Simulation summary

Compound  Symmetry  Theory  Result
Nb2FeAl3  P63/mmc  r²SCAN  imaginary part of the interband dielectric function at 0.5 eV 64; imaginary part of the interband dielectric function at 0.75 eV 43; imaginary part of the interband dielectric function at 1 eV 37; imaginary part of the interband dielectric function at 1.25 eV 41; imaginary part of the interband dielectric function at 1.5 eV 28; imaginary part of the interband dielectric function at 2 eV 22
MoRh2Cu  I4/mmm  r²SCAN  imaginary part of the interband dielectric function at 0.5 eV 31; imaginary part of the interband dielectric function at 0.75 eV 35; imaginary part of the interband dielectric function at 1 eV 46; imaginary part of the interband dielectric function at 1.25 eV 51; imaginary part of the interband dielectric function at 1.5 eV 38; imaginary part of the interband dielectric function at 2 eV 35
Au2 Ca1 La1 Zn2  P-3m1  r²SCAN  imaginary part of the interband dielectric function at 0.5 eV 92; imaginary part of the interband dielectric function at 0.75 eV 46; imaginary part of the interband dielectric function at 1 eV 33; imaginary part of the interband dielectric function at 1.25 eV 19; imaginary part of the interband dielectric function at 1.5 eV 13; imaginary part of the interband dielectric function at 2 eV 10
PrNi4Cd  F-43m  r²SCAN  imaginary part of the interband dielectric function at 0.5 eV 59; imaginary part of the interband dielectric function at 0.75 eV 56; imaginary part of the interband dielectric function at 1 eV 56; imaginary part of the interband dielectric function at 1.25 eV 37; imaginary part of the interband dielectric function at 1.5 eV 33; imaginary part of the interband dielectric function at 2 eV 20
Ag1 Cu4  P4/nmm  r²SCAN  imaginary part of the interband dielectric function at 0.5 eV 27; imaginary part of the interband dielectric function at 0.75 eV 10; imaginary part of the interband dielectric function at 1 eV 3.5; imaginary part of the interband dielectric function at 1.25 eV 1.6; imaginary part of the interband dielectric function at 1.5 eV 1.4; imaginary part of the interband dielectric function at 2 eV 6.3
TlHfH2Cl8  C2/m  r2SCAN+rVV10  imaginary part of the interband dielectric function at 3 eV 0.97; imaginary part of the interband dielectric function at 5 eV 1.7
NbIr  Pmma  r²SCAN  imaginary part of the interband dielectric function at 3 eV 27; imaginary part of the interband dielectric function at 5 eV 14
Ag1 Cs2 I1  Cmcm  r2SCAN+rVV10  imaginary part of the interband dielectric function at 3 eV 2.8; imaginary part of the interband dielectric function at 5 eV 1.5